Calculated properties

DFT-LDA run on HfTiO4 [P-421m] finished: cell volume = 133.5 Å³, number of atoms in the cell = 12
PBE+D3(BJ) run on ordered Hf₀.₅Zr₀.₅S₂ [#12] finished: conventional cell volume (12 atoms) = 259.8 Å³, volume per atom = 21.65 Å³
r²SCAN run on Tl₂LaAcTe₃Se [#6] finished: cell volume = 305.9 Å³, number of formula units Z = 1
r²SCAN run on Fe₂Sr₂O₅ [#69] finished: unit cell volume = 978.5 Å³, number of formula units Z = 8
GGA-PBEsol run on Pt₃ZrSi₃Ge [#6] finished: conventional cell volume = 126.2 Å³, number of formula units Z = 1
GGA-PBEsol run on Pt₂Ag₃Fe₄ [#44] finished: conventional cell volume (Z = 2) = 254.0 Å³
r²SCAN run on BiSc₄Se₃ [#47] finished: volume of the unit cell = 176.9 Å³, number of formula units Z = 1
PET-MAD-S 1.6 (machine-learned potential) run on AuCs₂Cl [#63] finished: unit cell volume (Z = 4) = 666.0 Å³, volume per atom = 41.63 Å³
GGA-PBE run on AuLi₃S₂ [#72] finished: unit-cell volume = 416.2 Å³, number of formula units Z = 4
GGA-PBEsol run on Ni₂Pt [#164] finished: cell volume V (Z = 1) = 36.81 Å³
r²SCAN run on bismuth manganite [#160] finished: unit-cell volume (hexagonal axes) = 189.6 Å³, number of atoms in the cell = 15
GGA-PBEsol run on Pd₄NiIr [#38] finished: unit cell volume (12 atoms) = 166.9 Å³
GGA-PBEsol run on Mn₇As₃P [#38] finished: conventional cell volume (22 atoms) = 281.5 Å³
GGA-PBEsol run on Gd2AlGaO6 [Cm] finished: unit cell volume = 257.1 Å³, number of atoms in the cell = 20
r²SCAN run on high-temperature Ru₂Ge₃ finished: conventional cell volume (Z = 4) = 305.2 Å³
r²SCAN run on Zr4CuGa [P4/mcc] finished: unit cell volume (Z = 2) = 237.2 Å³
r2SCAN+U run on Rb₂MoO₆Se [#62] finished: unit cell volume (40 atoms) = 698.8 Å³
r2SCAN+rVV10 run on In₄Mg [#139] finished: conventional cell volume (10 atoms) = 243.5 Å³, volume per atom = 24.35 Å³
revPBE+D3 run on wurtzite boron nitride finished: unit cell volume = 23.72 Å³, number of atoms in the cell = 4
r²SCAN run on TiTl₄O₄ [#11] finished: unit-cell volume (Z = 4) = 808.2 Å³
GGA-PBEsol run on Zr5NO2 [C2/c] finished: unit cell volume (Z = 4) = 468.6 Å³
MACE-MPA-0 (machine-learned potential) run on BaSbAs [#11] finished: volume of the conventional unit cell = 199.6 Å³, number of atoms in the cell = 6, volume per atom = 33.27 Å³
r²SCAN run on Cd₃BN₃ [#123] finished: conventional cell volume (7 atoms) = 94.86 Å³
r2SCAN+rVV10 run on Li2Mg2Te3 [R-3m] finished: unit cell volume (hexagonal axes, 21 atoms) = 599.8 Å³